orthorhombic AgBZr in Cmcm, No. 63
functional: r²SCAN
interband ε2 (0.5 eV): 25
interband ε2 (0.75 eV): 21
interband ε2 (1 eV): 23
interband ε2 (1.25 eV): 27
interband ε2 (1.5 eV): 24
interband ε2 (2 eV): 16

monoclinic S$_3$SbY in P2$_1$/m, No. 11, Te atom occupying a Sb lattice site (Te$_\text{Sb}$)
functional: r2SCAN+rVV10 with HSE06 band edges
remark: further charges may be stable
transition level above valence band (+1/-1): 0.84 eV
transition level below conduction band (+1/-1): 0.55 eV

amorphous Si95B5 oxide
functional: r2SCAN+rVV10
remark: a learned potential made the glass
harmonic heat capacity (500 K): 0.977 J/(g K)
harmonic heat capacity (600 K): 1.04 J/(g K)

CaCO3 in Ama2
functional: HSE
calculated least direct gap: 7.04 eV
calculated band gap with spin-orbit coupling: 6.62 eV

triclinic O$_5$TaTe in P1, No. 1
functional: r2SCAN with spin–orbit coupling
valence spin splitting: 33 meV
conduction spin splitting: 120 meV

rhombohedral FGdO in R$\bar{3}$m, No. 166
functional: r²SCAN
volume: 14 Å³ per atom

tetragonal CuO$_4$Rh$_2$
functional: r²SCAN
mean spins with what they induce (Cu): 0.99 μB

rhombohedral CdMgSe$_2$ in R3m, No. 160, interstitial Cd (Cd$_\text{i}$), in the growth limit that most favours this defect
functional: r2SCAN+rVV10 with HSE06 band edges
remark: further charges may be stable
formation energy with Fermi level at valence band top (charge 0): 2.99 eV

FrZnI3 in Cmc21, at 300 K
functional: r2SCAN+rVV10
median free path (heat carriers): 4.1 nm
median speed (heat carriers): 0.96 km/s
median lifetime (heat carriers): 3.9 ps

cubic O$_3$Sc$_2$ in Ia$\bar{3}$, No. 206, Sb diffusing interstitially, bixbyite, q=+1
functional: HSE
migration barrier (in all three dimensions): 2.50 eV

tetragonal TlSe in I4/mcm
functional: r2SCAN with spin–orbit coupling
remark: The undoped crystal's own electrons and holes change the coefficient by 10 μV/K or more up to 10¹⁸ per cm³ at 300 K, up to 10¹⁹ at 600 K and up to 10²⁰ at 900 K, and the second set's often at heavier doping and lower temperature too. Those values, of which some even have their sign reversed, hang on the gap, and on giving electrons and holes the same relaxation time. r2SCAN usually makes a gap too narrow. HSE06 gives these bands a gap of 0.44 eV
undoped Seebeck coefficient (a, 300 K): -61 μV/K
undoped Seebeck coefficient (a, 600 K): -51 μV/K
undoped Seebeck coefficient (a, 900 K): -51 μV/K
undoped Seebeck coefficient (c, 300 K): -309 μV/K
undoped Seebeck coefficient (c, 600 K): -234 μV/K
undoped Seebeck coefficient (c, 900 K): -212 μV/K

monoclinic C$_{14}$H$_{14}$INO in P2$_1$, No. 4
functional: r2SCAN+rVV10
electrons per atom (filled shells, N 2p): 3.5
band centre from the valence band top (filled shells, N 2p): -5.99 eV
electrons per atom (filled shells, I 5p): 5.0
band centre from the valence band top (filled shells, I 5p): -2.01 eV

Cd3Zn2STe4 in R3m
functional: PBEsol+D3(BJ)
calculated band gap: 0.2 eV

tetragonal Al$_{15}$AuLa$_5$Pt$_4$ in I4mm, No. 107
functional: r²SCAN
reflectance (450 nm): 52 %
reflectance (550 nm): 55 %
reflectance (633 nm): 60 %
reflectance (650 nm): 60 %

Ca6SbAs2I3 in C2/m
functional: r2SCAN+rVV10
formation energy: -1.6 eV per atom

tetragonal La$_2$Se$_4$Sr in I$\bar{4}$2d, No. 122
functional: r2SCAN+rVV10
bulk over shear modulus: 1.80
longitudinal sound speed: 4.24 km/s
transverse sound speed: 2.39 km/s
mean sound speed: 2.66 km/s
Debye temperature: 264 K
minimum lattice thermal conductivity: 0.56 W/(m K)